Crystal & Theory & E$_{form}$ [eV per atom] \\
\hline
inverse trirutile Cr$_{2}$O$_{6}$W & r2SCAN+rVV10 & -2.44 \\